{"formula": "HP-bismuth sesquioxide(11-20) surface", "xc": "r²SCAN", "E_surf [J m⁻²]": 0.52}
{"formula": "orthorhombic ordered Ta0.5Nb0.5Mo(010) surface", "sg": "Cmm2", "case": "11.4 Å thick", "xc": "r²SCAN", "E_surf [J m⁻²]": 2.69}
{"formula": "monoclinic Hg3Tl2S4(20-1) surface", "sg": "C2/c", "case": "terminated by Tl over S, Hg, Tl, HgS2 and S", "xc": "r2SCAN+rVV10", "E_surf [J m⁻²]": 0.43}
{"formula": "orthorhombic Ca4Al6O14(101) surface", "sg": "Fmm2", "xc": "r²SCAN", "E_surf [J m⁻²]": 1.40}
{"formula": "monoclinic bismuth diselenide(31-2) surface", "sg": "C2/m", "case": "terminated by Se over Se, Se and Bi", "xc": "r2SCAN+rVV10", "E_surf [J m⁻²]": 0.42}
{"formula": "cubic FeMoTa2(110) surface", "sg": "Fm-3m", "xc": "r²SCAN", "E_surf [J m⁻²]": 2.81}
{"formula": "orthorhombic AlZn2Sc2(041) surface", "sg": "Cmmm", "xc": "r²SCAN", "E_surf [J m⁻²]": 1.24}
{"formula": "rhombohedral Zr3O(10-10) surface", "sg": "R-3c", "xc": "r²SCAN", "E_surf [J m⁻²]": 1.94}
{"formula": "Sr3CaGe2", "sg": "Ibam", "case": "(011) surface, ending in Ge over Sr", "xc": "r²SCAN", "E_surf [J m⁻²]": 0.65}
{"formula": "orthorhombic Fe13Tc3(211) surface", "sg": "Amm2", "xc": "r²SCAN", "E_surf [J m⁻²]": 2.74}
{"formula": "monoclinic V2La2NaKO8(101) surface", "sg": "P2_1/m", "xc": "r²SCAN", "E_surf [J m⁻²]": 0.61}
{"formula": "tetragonal AlFeN2(101) surface", "sg": "P-4m2", "xc": "r²SCAN", "remark": "may be polar", "E_surf [J m⁻²]": 2.22}
{"formula": "Y4GeO8", "sg": "Pnma", "case": "(010) surface, ending in O over O, Y and Y2GeO4", "xc": "r²SCAN", "E_surf [J m⁻²]": 1.32}
{"formula": "ScZrRuCo", "sg": "F-43m", "case": "(110) surface, 11.2 Å film", "xc": "r2SCAN+rVV10", "E_surf [J m⁻²]": 2.38}
{"formula": "Cr", "sg": "Im-3m", "case": "(100) surface, ending in Cr over Cr", "xc": "r²SCAN", "E_surf [J m⁻²]": 2.42, "expt.": "Cr (bcc, Im-3m): mean surface energy 2.2 J/m²"}
{"formula": "orthorhombic Mn4BiCsTe3(113) surface", "sg": "Amm2", "xc": "r2SCAN+rVV10", "E_surf [J m⁻²]": 0.41}
{"formula": "tetragonal MoTiSb3(102) surface", "sg": "P-4c2", "xc": "r²SCAN", "E_surf [J m⁻²]": 0.92}
{"formula": "orthorhombic SnIn2Pd2Co4Sc3(010) surface", "sg": "Immm", "xc": "r²SCAN", "E_surf [J m⁻²]": 1.48}
{"formula": "monoclinic InCdMgCuSe4(230) surface", "sg": "Pc", "xc": "r2SCAN+rVV10", "E_surf [J m⁻²]": 0.54}
{"formula": "monoclinic NbRbSBr4(100) surface", "sg": "C2", "xc": "r²SCAN", "E_surf [J m⁻²]": 0.04}
{"formula": "monoclinic IrLa2O6(10-1) surface", "sg": "P2_1/c", "xc": "r²SCAN", "E_surf [J m⁻²]": 0.88}
{"formula": "hexagonal Ni3SrGe2(10-13) surface", "sg": "P6_3/mmc", "case": "NM calculation", "xc": "r²SCAN", "E_surf [J m⁻²]": 1.30}
{"formula": "tetragonal La3Si2(001) surface", "sg": "P4/mbm", "case": "terminated by a half-occupied layer of La over LaSi2", "xc": "r²SCAN", "E_surf [J m⁻²]": 1.07}
{"formula": "rhombohedral MgCu2Te2(01-15) surface", "sg": "R-3m", "xc": "r2SCAN+rVV10", "E_surf [J m⁻²]": 0.51}